Compound & Space group & System & Functional & Remark & Result \\
\hline
Ti$_{0.5}$Zr$_{0.5}$Si$_{2}$ & Cmcm & chemically disordered alloy & r²SCAN & - & mixing enthalpy 29.2 meV/atom; interaction parameter Ω 0.350 eV per shared site; density 4.48 g cm⁻³; excess volume relative to Vegard's law 0.7 % \\
Ge(Se$_{0.625}$S$_{0.375}$)$_{2}$ & Fdd2 & chemically disordered alloy & r2SCAN+rVV10 & - & mixing enthalpy 3.1 meV/atom; interaction parameter Ω 0.020 eV per shared site; density 3.90 g cm⁻³; excess volume relative to Vegard's law 0.2 % \\
Y$_{0.738}$La$_{0.262}$OF & P4/nmm & chemically disordered alloy & r²SCAN & - & mixing enthalpy 17.0 meV/atom; interaction parameter Ω 0.264 eV per shared site; density 5.36 g cm⁻³; excess volume relative to Vegard's law 0.7 % \\
Zr$_{2}$Si$_{0.5}$Ni$_{0.5}$ & I4/mcm & chemically disordered alloy & r²SCAN & - & mixing enthalpy 44.6 meV/atom; interaction parameter Ω 0.535 eV per shared site; net spin moment m$_{s}$ 0.00 μ_B/atom; density 6.60 g cm⁻³; excess volume relative to Vegard's law 0.5 % \\
CaNi$_{0.75}$Fe$_{0.25}$Si$_{2}$O$_{6}$ & C2/c & chemically disordered alloy & r2SCAN+U & - & mixing enthalpy 0.9 meV/atom; interaction parameter Ω 0.048 eV per shared site; density 3.77 g cm⁻³; excess volume relative to Vegard's law 0.0 % \\
Hf$_{0.75}$Ti$_{2.25}$Ni$_{20}$B$_{6}$ & Fm$\bar{3}$m & chemically disordered alloy & r²SCAN & - & mixing enthalpy 0.8 meV/atom; interaction parameter Ω 0.039 eV per shared site; density 8.58 g cm⁻³; excess volume relative to Vegard's law 0.0 % \\
In$_{2}$Se$_{2.889}$O$_{0.111}$ & P6$_{1}$ & chemically disordered alloy & r2SCAN+rVV10 & - & mixing enthalpy 6.1 meV/atom; interaction parameter Ω 0.284 eV per shared site; density 5.37 g cm⁻³; excess volume relative to Vegard's law -0.1 % \\
CoAl0.5Zr0.5 & Pm-3m & random alloy & r²SCAN & - & mixing enthalpy 52.3 meV/atom; interaction parameter Ω 0.418 eV per shared site; net spin moment m$_{s}$ 0.29 μ_B/atom; density 7.02 g cm⁻³; excess volume relative to Vegard's law 1.3 % \\
Ti$_{2}$InN$_{0.5}$C$_{0.5}$ & P6$_{3}$/mmc & chemically disordered alloy & r²SCAN & - & mixing enthalpy -16.9 meV/atom; interaction parameter Ω -0.270 eV per shared site; density 6.33 g cm⁻³; excess volume relative to Vegard's law 0.1 % \\
Hf3.75Y1.25Ge4 & Pnma & random alloy & r²SCAN & The cell didn't keep the structure that is given, since it was strained by 7%, so its values are those of a distorted form & mixing enthalpy 47.2 meV/atom; interaction parameter Ω 0.453 eV per shared site; net spin moment m$_{s}$ 0.00 μ_B/atom; density 9.98 g cm⁻³; excess volume relative to Vegard's law 0.2 % \\
Nb$_{3}$In$_{0.5}$Bi$_{0.5}$ & Pm$\bar{3}$n & chemically disordered alloy & r²SCAN & - & mixing enthalpy 7.9 meV/atom; interaction parameter Ω 0.126 eV per shared site; density 9.63 g cm⁻³; excess volume relative to Vegard's law 0.4 % \\
HgCdTe (Hg fraction 0.371) & F$\bar{4}$3m & chemically disordered alloy & r2SCAN+rVV10 & - & mixing enthalpy 3.6 meV/atom; interaction parameter Ω 0.031 eV per shared site; density 6.54 g cm⁻³; excess volume relative to Vegard's law -0.1 % \\
Sc2Te1.875S1.125 & Fddd & random alloy & r2SCAN+rVV10 & - & mixing enthalpy 46.1 meV/atom; interaction parameter Ω 0.328 eV per shared site; density 4.60 g cm⁻³; excess volume relative to Vegard's law 0.5 % \\